DFT results

## amorphous lanthanum niobium barium oxide (La$_{0.4}$Nb$_{0.37}$Ba$_{0.23}$O$_{1.755}$)
DFT-r2SCAN results
remark: a learned potential made the glass
ε$_{s}$: 18.362

## LaY2Te4 (Cmcm)
r2SCAN+rVV10 results
volume-normalised absorption cross-section of a small spherical particle in water over 400–700 nm: 3.5 μm²/μm³
volume-normalised absorption cross-section of a small spherical particle in water over 700–1350 nm: 7.7 μm²/μm³

## HfS3 (P21/m)
r2SCAN+rVV10 results
energy above the ground-state hull: 0.0 meV atom⁻¹
energy of cohesion: 5.37 eV atom⁻¹
ρ$_{calc}$: 5.58 g cm⁻³
spin-orbit-corrected formation energy per atom: -1.389 eV atom⁻¹
observed: density = 5.7 g/cm³

## SrPbSb$_{2}$O$_{4}$Cl$_{2}$ (Amm2)
DFT-r2SCAN results
frequency of the lowest Γ-point optical mode (negative values denote imaginary frequencies): 73.07 1/cm